{"formula": "SnGe₂Pb₂", "sg": "Cm", "xc": "PET-MAD-S 1.6 (machine-learned potential)", "lowest optical phonon at the zone centre (negative if imaginary) [cm⁻¹]": 21.44}
{"formula": "Cu₂ZnGeTe₃S", "sg": "Cm", "case": "+3.6% strain applied along the [010] axis", "xc": "r2SCAN", "lowest optical phonon at the zone centre (negative if imaginary) [cm⁻¹]": 60.28}